Calculated properties

PBE+D3 gives CaGa3Si (100) [#107] (9.0-Å-thick slab) a density of states within about 0.2 eV of the Fermi level of 0.282 states/eV per atom.
optB88-vdW predicts that AgCuRu [#156] has a density of states within about 0.2 eV of the Fermi level of 0.980 states/eV per atom and a mean Fermi velocity of 3.838 10⁵ m/s.
r2SCAN gives ordered In0.5Ga0.5Sb0.5P1.5 [#156] (fixed InGaAlP3 cell) a density of states within about 0.2 eV of the Fermi level of 0.502 states/eV per atom.
LDA gives Cu2MoRu [#123] (fixed Ti2MoRu cell) a density of states within about 0.2 eV of the Fermi level of 0.979 states/eV per atom and a mean Fermi velocity of 3.525 10⁵ m/s.